Computed values

Q: What does DFT (r2SCAN) give for tetragonal LaWO4 (space group I4_1/a)?
A: The unit cell volume is 343.3 Å³ and the number of formula units Z is 4.

Q: What does DFT (r2SCAN) give for tetragonal Mg4Bi2N (space group I4/mmm)?
A: The unit cell volume (14 atoms) is 284.9 Å³ and the volume per atom is 20.35 Å³.

Task: estimate the DFT-PBE result for rock-salt bismuth monoselenide.
Answer: unit cell volume (8 atoms) 233.9 Å³

Task: estimate the DFT-PBEsol result for orthorhombic Fr3CsBr4I4 (space group Amm2).
Answer: unit cell volume 1155 Å³ and number of formula units Z 2